| Compound | Space group | Method | Result |
|---|---|---|---|
| LiGaH4 (lithium tetrahydrogallate) | Cmcm, No. 63 | r2SCAN | formation energy -0.15 eV per atom |
| SrReGe | P4/nmm, No. 129 | HSE06 | density of states within about 0.2 eV of the Fermi level 0.674 states/eV per atom |